r²SCAN gives chlorine interstitial at the PtSi(001)/Si(001) interface (impurity sheet density 0.84×10¹⁴ cm⁻²) (remark: another sort of site lies lower; an idealized interface; this method failed its lab check) a ΔE (interstitial in Si bulk minus main interface site) of 3.17 eV, an interfacial interstitial energy relative to the main interface site of 0.00 eV, a relative energy of the impurity substituting for Pt at the interface, referenced to the main interface site of -0.17 eV, an E(interstitial in PtSi bulk) − E(main interface site) of 4.56 eV and an energy difference ΔE (Si site in the bulk-like region of PtSi minus main interfacial site) of 3.06 eV.

HSE06 gives B_Ge at the NiGe(010)/Ge(001) interface (impurity sheet density 1.55×10¹⁴ cm⁻²) (remark: an idealized interface; the same calculation in r2SCAN failed its lab check) an energy on the substitutional site in the interior of Ge relative to the main interface site of 0.84 eV, an energy for Ge-site substitution in the third atomic layer of Ge with respect to the main interfacial site of 0.56 eV, a relative energy E_rel at the germanium site in the 1st atomic plane of NiGe (main interface site taken as zero) of 0.00 eV and an energy difference ΔE (Ge site in the bulk-like region of NiGe minus main interfacial site) of 0.95 eV.